Calculated properties

Calculations on Tl5In3Te4 [P3m1, No. 156] with DFT-r2SCAN yield a volume of the unit cell (12 atoms) of 415.7 Å³.
With r2SCAN+U, we obtain for K4Ni3F12 [I4/mmm, No. 139] a volume of the unit cell (Z = 2) of 510.3 Å³ and a volume per atom of 13.43 Å³.
With DFT-r2SCAN, we obtain for YAlTeO6 [P-31c, No. 163] a volume of the unit cell (18 atoms) of 213.5 Å³ and a volume per atom of 11.86 Å³.
Calculations on Cu3NbSe3Te [R3m, No. 160] with vdW-DF yield a volume of the unit cell (hexagonal axes) of 642.1 Å³ and a number of atoms in the cell of 24.
Calculations on magnesium telluride [F-43m, No. 216] with MACE-MPA-0 (machine-learned potential) yield a volume of the unit cell of 273.2 Å³, a number of atoms in the cell of 8 and a volume per atom of 34.15 Å³.
Calculations on Sr3SnS4 [Pm-3m, No. 221] with DFT-r2SCAN yield a volume of the unit cell of 215.1 Å³ and a number of atoms in the cell of 8.
Calculations on Fe3Co2 [R-3m] with DFT-PBE yield a volume of the unit cell (hexagonal axes, Z = 3) of 171.9 Å³ and a volume per atom of 11.46 Å³.
Calculations on Hf2GeO6 [Imm2, No. 44] with DFT-r2SCAN yield a volume of the unit cell of 200.7 Å³, a number of formula units Z of 2 and a volume per atom of 11.15 Å³.
Calculations on LiScSe2 [P-3m1, No. 164] with DFT-r2SCAN yield a volume of the unit cell of 180.9 Å³ and a number of atoms in the cell of 8.
Calculations on TiNbGe [I4/mmm] with DFT-r2SCAN yield a volume of the unit cell (12 atoms) of 203.5 Å³.
With DFT-r2SCAN, we obtain for SrTa3Au [I4mm, No. 107] a volume of the unit cell (Z = 2) of 231.2 Å³.
With DFT-r2SCAN, we obtain for Ru3PtAl4 [Pmmm] a volume of the unit cell (Z = 1) of 107.4 Å³.
With DFT-PBEsol, we obtain for NaLi2S9 [Imm2] a volume of the unit cell (Z = 2) of 474.2 Å³.
Calculations on Hg2AsI [R3m] with DFT-PBEsol yield a volume of the unit cell (hexagonal axes) of 401.0 Å³, a number of atoms in the cell of 12 and a volume per atom of 33.42 Å³.
Calculations on silicon carbide [I2_12_12_1, No. 24] with DFT (LDA) yield a volume of the unit cell (Z = 8) of 170.1 Å³ and a volume per atom of 10.63 Å³.
With DFT-HSE06, we obtain for ZnMnS2 [Pna2_1, No. 33] a volume of the unit cell (Z = 4) of 337.8 Å³.
With DFT-r2SCAN, we obtain for Ca6Ga2NF [Fm-3m, No. 225] a volume of the unit cell (Z = 4) of 912.8 Å³.
With DFT-r2SCAN, we obtain for CdBeO2 [I-42d, No. 122] a volume of the unit cell (Z = 4) of 165.6 Å³.
Calculations on Nb2Pd3Cu [P4/mmm, No. 123] with DFT-r2SCAN yield a volume of the unit cell (6 atoms) of 91.02 Å³ and a volume per atom of 15.17 Å³.
Calculations on PdGeAs2 [P21/c] with r2SCAN+rVV10 yield a volume of the unit cell of 631.4 Å³, a number of formula units Z of 8 and a volume per atom of 19.73 Å³.
With BLYP, we obtain for CaZnO2 [P3m1, No. 156] a volume of the unit cell (4 atoms) of 61.99 Å³.
Calculations on GaInN2 [P3m1] with DFT-PBEsol yield a volume of the unit cell (4 atoms) of 53.57 Å³.
Calculations on Rb2Pd3PtO6 [R-3m, No. 166] with DFT-r2SCAN yield a volume of the unit cell (hexagonal axes, 36 atoms) of 640.4 Å³ and a volume per atom of 17.79 Å³.
Calculations on Ta4AuIn3 [P4/mmm, No. 123] with DFT-r2SCAN yield a volume of the unit cell (Z = 1) of 150.6 Å³.
With DFT-PBEsol, we obtain for CaMgV2O7 [C2, No. 5] a volume of the unit cell (22 atoms) of 289.6 Å³.
With rev-vdW-DF2, we obtain for BaAl2Zn2 [I4/mmm, No. 139] a volume of the unit cell (10 atoms) of 226.7 Å³ and a volume per atom of 22.67 Å³.
With TM, we obtain for La2PSb [P4/mmm] a volume of the unit cell (4 atoms) of 122.9 Å³.
With DFT-r2SCAN, we obtain for CoAl3O6 [R32, No. 155] a volume of the unit cell (hexagonal axes, Z = 6) of 509.4 Å³.
Calculations on La3Au4In4 [Immm, No. 71] with DFT-r2SCAN yield a volume of the unit cell (22 atoms) of 543.4 Å³.
Calculations on SrZrO2Te [P4/mmm, No. 123] with DFT-PBEsol yield a volume of the unit cell (5 atoms) of 104.2 Å³.
With DFT-r2SCAN, we obtain for Cs2NaTaTe2Se2 [C2, No. 5] a volume of the unit cell (16 atoms) of 632.5 Å³.
Calculations on LaCuSe2 [Pmma, No. 51] with MACE-MPA-0 (machine-learned potential) yield a volume of the unit cell of 223.1 Å³ and a number of atoms in the cell of 8.